According to r2SCAN, Ba3Ga10GeO20 in C2/m has a conduction-band effective mass along b of 0.33 mₑ, an electron effective mass m<sub>e</sub>* at 8° from the (001) normal of 0.34 mₑ and an effective mass of electrons at an angle of 8° to the crystallographic a axis of 0.35 mₑ.
According to r2SCAN+rVV10, 1L PdSe<sub>2</sub>/Ag(100) has an unrelaxed work of separation W<sub>sep</sub> of 1.01 J/m², a vertical distance between the monolayer and the surface of 2.37 Å, a contact work function of 4.29 eV and a change in vacuum level upon adsorption of the 2D material of 0.261 eV.
According to r2SCAN, the (10-11) surface of Mn2Fe5Al in R-3m has a surface energy of 2.08 J/m².
According to HSE06, the Nd<sub>K</sub> defect in potassium hexafluoroarsenate(V) in R-3m, no. 166 (remark: further charges may be stable; 4f levels left out) has an E(+2/0) - E<sub>VBM</sub> of 4.51 eV and an E<sub>CBM</sub> - E(+2/0) of 3.45 eV.